Task: estimate the PET-MAD-S 1.6+D3(BJ) (machine-learned potential) result for germanium(IV) sulfide-II.
Answer: unit cell volume 281.4 Å³, number of atoms in the cell 12 and volume per atom 23.45 Å³

Q: What does r²SCAN+D4 give for hexagonal AuLaO2 (gold lanthanum oxide) (P63/mmc, #194)?
A: The conventional cell volume is 126.5 Å³ and the number of formula units Z is 2.

Q: What does r2SCAN give for Th2Rh5Ge2 (P4/mmm)?
A: The unit-cell volume is 160.7 Å³ and the number of atoms in the cell is 9.

Task: estimate the r2SCAN result for CsNdW2O8 (C2/c).
Answer: cell volume (Z = 4) 690.2 Å³

Q: What does MACE-MPA-0+D3(BJ) (machine-learned potential) give for orthorhombic Al2GeO5 (Pnma, #62)?
A: The unit cell volume (32 atoms) is 357.0 Å³ and the volume per atom is 11.16 Å³.

Task: estimate the HSE06 result for MgMo2O4 (F-43m).
Answer: volume of the conventional unit cell (Z = 8) 615.4 Å³

Task: estimate the PBEsol result for Mg6STeSe4 (C2/m).
Answer: conventional cell volume 495.7 Å³ and number of formula units Z 2

Task: estimate the r²SCAN+U result for tetragonal TaVO4 (tantalum vanadium oxide) (I41md, #109).
Answer: unit-cell volume 266.4 Å³ and number of atoms in the cell 24